First-principles data

tetragonal hafnium niobium nitride (HfNbN2) in P4/mmm by PET-MAD-S 1.6 (machine-learned potential) → unit cell volume (4 atoms) 44.87 Å³
orthorhombic lanthanum lutetium iridium selenide (LaLu5IrSe2) in Amm2 by PET-MAD-S 1.6 (machine-learned potential) (remark: doubtful: it relaxed to a cell whose proportions differ from the given one's by over 8%) → cell volume 439.4 Å³, number of atoms in the cell 18
CsTmZnTe3 in Cmcm by B3LYP → unit cell volume (Z = 4) 935.8 Å³
Y2RhSi3 in P6/mmm by r2SCAN → unit cell volume 230.2 Å³, number of atoms in the cell 12
rhombohedral PtIrHfScSb2 in R3m by r2SCAN+rVV10 → unit cell volume (hexagonal axes) 375.7 Å³, number of formula units Z 3
trigonal calcium aluminum selenide (Ca2Al2Se5) in P-3m1 by r2SCAN+rVV10 → unit-cell volume 231.7 Å³, number of formula units Z 1
orthorhombic sodium manganese chloride (Na2MnCl4) in Pbam by MACE-MPA-0 (machine-learned potential) → unit cell volume 327.7 Å³, number of atoms in the cell 14
rock salt LaP by vdW-DF2 → unit cell volume 237.5 Å³, number of atoms in the cell 8
InAl5P3Sb3 in P3m1 by r2SCAN → unit cell volume (12 atoms) 306.9 Å³
triclinic Sn4Ge4Te9S3 in P1 by rVV10 → cell volume V 647.8 Å³, number of formula units Z 1, volume per atom 32.39 Å³
cubic ruthenium vanadium silicide (Ru2VSi) in Fm-3m by PBEsol → unit cell volume (Z = 4) 202.4 Å³
La2MgNi3Sn4 in P-4m2 by r2SCAN → conventional cell volume (Z = 1) 215.6 Å³
tetragonal MoVAl6 intermetallic in P4/mmm by LDA → unit cell volume 114.3 Å³, number of formula units Z 1, volume per atom 14.29 Å³
Pt2Li3AgH4 in C2 by PET-OMat-S (machine-learned potential) (remark: doubtful) → cell volume V (20 atoms) 212.1 Å³
CaMg4B in P-3m1 by PBEsol → unit-cell volume (Z = 2) 252.1 Å³
In2Al3Sb5 in R-3m by MACE-MPA-0 (machine-learned potential) → unit cell volume (hexagonal axes) 774.7 Å³, number of formula units Z 3